DFT results

At the DFT-r2SCAN level, Sc5CoIn2 [Pbam] shows a resistivity times mean free path along worst axis of 45.5 ×10⁻¹⁶ Ω m².
According to DFT-r2SCAN, rhombohedral GaPdRu2Sc4 [R-3m, no. 166] has an interband ε2 (3 eV) of 13 and an interband ε2 (5 eV) of 10.